We ran r²SCAN on V4SnC2Sb (space group P-6m2) and found that its real part of the relative permittivity at 633 nm is -1.5 and its imaginary part of the dielectric function at 633 nm is 17.
We ran HSE06, on the structure from r2SCAN on SrCa(O2)2 (space group #12) and found that its high-frequency dielectric constant (HSE06) is 3.01.
When InSbS3 (space group #12) is calculated with r2SCAN+rVV10, the calculated smallest direct gap is 1.520 eV.
When a P-site vacancy (V_P) in Be2Ge2As3P (space group #5) (in the growth that favours it most) is calculated with r2SCAN with HSE06 band edges (remark: further charges may be stable), the formation energy with the Fermi level at midgap is 1.99 eV.